Computed values

Formula & Symmetry & Theory & R2SCAN gap with the coupling [eV] \\
\hline
rhombohedral Na$_2$BiPaO$_6$ & R3 & r²SCAN + SOC & 2.08 \\